Calculated properties

[HSE06] triclinic KBaFe₂Br₈ (P1): calculated Eg = 1.69 eV
[r2SCAN] La2Y2Ge2O (I4/mmm): calculated Eg = 0.00 eV
[HSE06+D3] monoclinic SrGa₂O₄ (strontium gallate) (P2₁/c): calculated Eg = 5.03 eV; vs experiment: SrGa2O4 (phase not stated): optical gap 4.7 eV (optical absorption)
[HSE06] monoclinic Li₂Sr₂PuN₄ (C2/m): calculated Eg = 1.56 eV
[HSE06] orthorhombic Ag₂Te₂S₅ (Ima2): calculated Eg = 1.04 eV
[r2SCAN] orthorhombic YSc₂Zn (Immm): calculated Eg = 0.00 eV
[r2SCAN+rVV10] monoclinic Rb₃Pr₂AcTe₆ (C2/m) (remark: 4f levels left out): calculated Eg = 1.76 eV
[GLLB-SC] tetragonal Ba₂TiSnO₆ (P4/mmm): calculated Eg = 4.69 eV
[GW (G₀W₀@r2SCAN)] Pb6Te3SeBr4 (P1): calculated Eg = 1.70 eV
[HSE06] monoclinic K₂MgPt₂O₆ (C2/m): calculated Eg = 3.73 eV
[HSE06] orthorhombic Mn₃NP (Cmcm): calculated Eg = 0.00 eV
[r2SCAN] monoclinic InGa₂BSb₃P (Cm), (010) in-plane biaxial strain of +2%: calculated Eg = 0.00 eV
[HISS] Pd3Ge (Pm-3m): calculated Eg = 0.00 eV
[HSE06] Sn4SbAsTe2 (P2/m): calculated Eg = 0.00 eV
[LDA+SOC] tetragonal BaCaAu₂ (P4/mmm): calculated Eg = 0.00 eV
[PBEsol] orthorhombic MnFePt₂Ni₄ (Pmm2), (001) in-plane biaxial strain of +1.6%: calculated Eg = 0.00 eV
[HSE06] cubic TiPtSn (F4̄3m), in the TiPtGe lattice: calculated Eg = 1.53 eV
[GW (G₀W₀@r2SCAN)] trigonal Li₂Ti₄O₉ (P3̄c1): calculated Eg = 4.95 eV
[r2SCAN] orthorhombic Ba₄Hf₃TiO₁₂ (Amm2): calculated Eg = 3.22 eV
[r2SCAN] YSc2HfN4 (P2/m): calculated Eg = 0.00 eV
[r2SCAN] NbNiRhIn (F-43m): calculated Eg = 0.00 eV
[HSE06] tetragonal Gd₄Cr₄SiO₂₀ (I4₁/a): calculated Eg = 2.83 eV
[HSE06] tetragonal In₂GeTe (I4̄2d): calculated Eg = 0.39 eV
[mBEEF] tetragonal Sr₄SbPBr₂ (I4̄m2), 4 GPa: calculated Eg = 1.42 eV